DFT results

Compound & Theory & Remark & Phonon entropy at 300 K [k_B per atom] & Phonon zero-point energy [meV atom⁻¹] \\
\hline
melt-quenched amorphous Al$_{0.85}$Si$_{0.15}$O$_{0.63}$N$_{0.63}$ & r2SCAN+rVV10 & a learned potential made the glass & 1.47 & 95.6 \\